First-principles data

r2SCAN gives CdHgS2 in Pmc2_1, No. 26 a relative energy vs. Pna21 ordering of -0.062 meV atom⁻¹.